r2SCAN+SOC predicts that beryllium mercury sulfide (BeHgS<sub>2</sub>) (Pmc2<sub>1</sub>, #26) has a unit-cell volume (Z = 2) of 154.3 Å³ and a volume per atom of 19.29 Å³.